Calculations on Ca6MgAl in #139 with r2SCAN yield a ρλ along the worst axis of 22.1 ×10⁻¹⁶ Ω m².

Calculations on SrAgGa2 in #166 with r2SCAN yield a ρλ along the worst axis of 38.8 ×10⁻¹⁶ Ω m².

Calculations on Y2FeCuC in #123 with r2SCAN yield a ρλ along the worst axis of 25.8 ×10⁻¹⁶ Ω m².

With r2SCAN, we obtain for Mg3Pd13 in #38 a ρλ along the worst axis of 12.2 ×10⁻¹⁶ Ω m².

Calculations on HfPt2Ag in I4/mmm with r2SCAN yield a ρλ along the worst axis of 20.5 ×10⁻¹⁶ Ω m².

With r2SCAN, we obtain for YCu2Au4Al in #166 a ρλ along the worst axis of 15.8 ×10⁻¹⁶ Ω m².

Calculations on ScTi2Sb in #63 with r2SCAN yield a ρλ along the worst axis of 30.2 ×10⁻¹⁶ Ω m².

Calculations on ZrNb2Ga2 in P4/mbm with r2SCAN yield a ρλ along the worst axis of 20.5 ×10⁻¹⁶ Ω m².